r2SCAN+D3(BJ) run on CO2 in P42/mnm, at 2 GPa finished: median energy of the optical transitions = 9.971 eV
HSE06 with spin–orbit coupling run on ordered SnSe0.5S1.5 in Cm finished: undoped conductivity over relaxation time (900 K) = 0.00029 ×10¹⁸ per Ω m s
HSE run on KGe3As3 in Pnma finished: calculated band gap = 1.16 eV
Hartree-Fock+SOC run on tantalum phosphide in I41md, +2% uniaxial strain along [001] finished: volume = 16.6 Å³ per atom